Formula & Space group & Theory & Result \\
\hline
Mg₂BaGe₂ & No. 139 & r²SCAN & plasma energy ħω_p 1.9 eV; ⟨v_F²⟩^(1/2) 0.47 ×10⁶ m/s; logarithmic average phonon frequency ω_log 13 meV; root-mean-square phonon energy ħω_2 weighted by electron–phonon coupling 16 meV; product λ⟨ω²⟩ of electron-phonon coupling strength and mean-square phonon energy 56 meV²; phonon energy ħω where cumulative λ(ω) reaches λ/2 11 meV \\
HfMoAs & P-62m & PBEsol + spin-orbit coupling & plasma energy ħω_p 2.2 eV; ⟨v_F²⟩^(1/2) 0.28 ×10⁶ m/s; N(EF) for both spins 0.39 per eV per atom; electron-phonon coupling strength 0.29; electron-phonon coupling parameter for transport 0.30; energy below which phonons contribute 50% of the transport coupling constant λtr 18 meV \\